Computed values

| Crystal | Space group | Theory | abs(m_spin) on Eu (SOC) [μB] | abs(m_spin) on U (SOC) [μB] | net spin magnetisation including spin-orbit coupling [μB per formula unit] |
|---|---|---|---|---|---|
| CaEu2UO6 | P21/c | r2SCAN | 6.34 | 0.75 | 13.90 |